Simulation summary

crystal, symmetry, functional, result
SrSn2P2, R-3m, r2SCAN+rVV10, "unit-cell volume (hexagonal axes, 15 atoms) 386.8 Å³"
B4MoY, Pbam, HSE06, unit-cell volume (24 atoms) 251.0 Å³; volume per atom 10.46 Å³
Hf2O16Si4SnZr, Immm, PBE, unit-cell volume (48 atoms) 501.2 Å³; volume per atom 10.44 Å³
MoSb2Zr6, P-62m, PBEsol, unit-cell volume (Z = 1) 191.6 Å³
fcc Mo, -, PBEsol, unit-cell volume (4 atoms) 62.11 Å³
tetragonal MgO6Sr2W, -, r2SCAN, unit-cell volume (20 atoms) 247.4 Å³
BaCa3Te4, Pm-3m, PBEsol+D3, unit-cell volume 269.7 Å³; number of formula units Z 1; volume per atom 33.72 Å³
Ag2BaGeSe4, I222, PBE, unit-cell volume 446.7 Å³; number of formula units Z 2; volume per atom 27.92 Å³
Ni3P2, P-4m2, PBEsol, unit-cell volume 59.28 Å³; number of atoms in the cell 5
BaN3Ru, Pmc21, PET-OMat-S (machine-learned potential), unit-cell volume 196.0 Å³; number of formula units Z 2
BaOPdS2, Cmcm, r2SCAN+D3(BJ)-ATM, unit-cell volume (Z = 4) 400.3 Å³; volume per atom 20.02 Å³
EuKS4Si, P21, vdW-DF-cx, unit-cell volume (Z = 2) 344.7 Å³
AlIrLiNb, F-43m, vdW-DF-C09, unit-cell volume 230.8 Å³; number of formula units Z 4
Cu2In2B, Immm, r2SCAN, unit-cell volume 152.2 Å³; number of formula units Z 2; volume per atom 15.22 Å³
MgCd3Se4, R3m, PET-OMAD-S (machine-learned potential), unit-cell volume (hexagonal axes) 663.5 Å³; number of formula units Z 3
SSe3SnTi, Pm, r2SCAN+D3(BJ), unit-cell volume (Z = 1) 141.5 Å³
MnF2, Fd-3m, r2SCAN, unit-cell volume (48 atoms) 784.3 Å³; volume per atom 16.34 Å³
Ag2AlCu, I-4m2, r2SCAN+rVV10, unit-cell volume 119.6 Å³; number of formula units Z 2
hcp Cu, -, MACE-MPA-0 (machine-learned potential), unit-cell volume (2 atoms) 24.09 Å³
Ni2Y, Fd-3m, PBEsol, unit-cell volume 352.8 Å³; number of atoms in the cell 24
AlMn2Mo, Fm-3m, PET-OMat-S (machine-learned potential), unit-cell volume (Z = 4) 205.3 Å³; volume per atom 12.83 Å³
ordered In0.5Ga0.5F3, R-3, r2SCAN+D3(BJ)-ATM, "unit-cell volume (hexagonal axes, 24 atoms) 305.5 Å³"
SbSe2, C2/m, PET-MAD-S 1.6+D3(BJ) (machine-learned potential), unit-cell volume (Z = 4) 336.3 Å³
Al4S5Te, Imm2, HSE06, unit-cell volume 498.2 Å³; number of formula units Z 2